First-principles data

Within DFT-r2SCAN, tetragonal ScW4Mo5 in #123 is found to have a mean Bader charge (Sc) of 1.32 e, a mean Bader charge (W) of -0.07 e and a mean Bader charge (Mo) of -0.20 e.
cubic double perovskite NaBa2OsO6 was studied in DFT-r2SCAN, where its mean Bader charge (Na) equals 0.87 e, its mean Bader charge (Ba) equals 1.62 e, its mean Bader charge (Os) equals 2.74 e and its mean Bader charge (O) equals -1.14 e.
MgAu14Zn in P4/mmm was studied in DFT-r2SCAN, where its mean Bader charge (Mg) equals 1.65 e, its mean Bader charge (Au) equals -0.17 e and its mean Bader charge (Zn) equals 0.73 e.
Within r2SCAN+rVV10, hexagonal La6NiTe2 in #189 is found to have a mean Bader charge (La) of 0.78 e, a mean Bader charge (Ni) of -1.63 e and a mean Bader charge (Te) of -1.52 e.
orthorhombic LaY5Rh6 in #71 was studied in DFT-r2SCAN, where its mean Bader charge (La) equals 1.28 e, its mean Bader charge (Y) equals 1.62 e and its mean Bader charge (Rh) equals -1.56 e.
Within DFT-r2SCAN, orthorhombic MgGaAl4 in #65 is found to have a mean Bader charge (Mg) of 1.56 e, a mean Bader charge (Ga) of -1.10 e and a mean Bader charge (Al) of -0.12 e.
Within DFT-r2SCAN, monoclinic MgZr4S8 in #12 is found to have a mean Bader charge (Mg) of 1.71 e, a mean Bader charge (Zr) of 2.06 e and a mean Bader charge (S) of -1.25 e.
tetragonal Rb2UI2Cl4 in #139 was studied in r2SCAN+U, where its mean Bader charge (Rb) equals 0.89 e, its mean Bader charge (U) equals 2.30 e, its mean Bader charge (I) equals -0.65 e and its mean Bader charge (Cl) equals -0.69 e.
Within r2SCAN+rVV10, SrS2 in Immm is found to have a mean Bader charge (Sr) of 1.56 e and a mean Bader charge (S) of -0.78 e.
Within DFT-r2SCAN, tetragonal YScMn2Si2 in #99 is found to have a mean Bader charge (Y) of 1.54 e, a mean Bader charge (Sc) of 1.47 e, a mean Bader charge (Mn) of 0.26 e and a mean Bader charge (Si) of -1.76 e.
orthorhombic MoRuRhPt in #47 was studied in DFT-r2SCAN, where its mean Bader charge (Mo) equals 1.05 e, its mean Bader charge (Ru) equals -0.05 e, its mean Bader charge (Rh) equals -0.26 e and its mean Bader charge (Pt) equals -0.74 e.
Within r2SCAN+rVV10, cubic Sr6Sn2ON in #225 is found to have a mean Bader charge (Sr) of 1.34 e, a mean Bader charge (Sn) of -2.22 e, a mean Bader charge (O) of -1.56 e and a mean Bader charge (N) of -2.02 e.
Within DFT-r2SCAN, TlAg3S2 in Pbcn is found to have a mean Bader charge (Tl) of 0.56 e, a mean Bader charge (Ag) of 0.35 e and a mean Bader charge (S) of -0.80 e.
tetragonal Zr2Ni2In in #136 was studied in DFT-r2SCAN, where its mean Bader charge (Zr) equals 1.49 e, its mean Bader charge (Ni) equals -1.25 e and its mean Bader charge (In) equals -0.48 e.
monoclinic CsTlPbS2 in #12 was studied in r2SCAN+rVV10, where its mean Bader charge (Cs) equals 0.78 e, its mean Bader charge (Tl) equals 0.46 e, its mean Bader charge (Pb) equals 0.91 e and its mean Bader charge (S) equals -1.07 e.
Within DFT-r2SCAN, hexagonal Y3Mg3Rh2Au in #189 is found to have a mean Bader charge (Y) of 1.58 e, a mean Bader charge (Mg) of 1.39 e, a mean Bader charge (Rh) of -2.87 e and a mean Bader charge (Au) of -3.19 e.